Computed values

We ran HSE06 with spin–orbit coupling on the interface of InGaP (50% In) with In0.5Al0.5As0.4375P0.5625, coherently strained to (001)-oriented GaAs and found that its conduction band offset Ec(In0.5Al0.5As0.4375P0.5625) − Ec(In0.5Ga0.5P) is 0.0759 eV, its valence band offset Ev(In0.5Ga0.5P) − Ev(In0.5Al0.5As0.4375P0.5625) is -0.0538 eV, its calculated bandgap of In0.5Ga0.5P is 1.94 eV and its calculated bandgap of In0.5Al0.5As0.4375P0.5625 is 1.96 eV.
When the interface of In0.4375Al0.0625Ga0.5As with InAlAs (43.75% In), coherently strained to (110)-oriented InP is calculated with HSE06 with spin–orbit coupling, the conduction band offset Ec(In0.4375Al0.5625As) − Ec(In0.4375Al0.0625Ga0.5As) is 0.498 eV, the valence band offset Ev(In0.4375Al0.0625Ga0.5As) − Ev(In0.4375Al0.5625As) is 0.275 eV, the calculated bandgap of In0.4375Al0.0625Ga0.5As is 0.724 eV and the calculated bandgap of In0.4375Al0.5625As is 1.497 eV.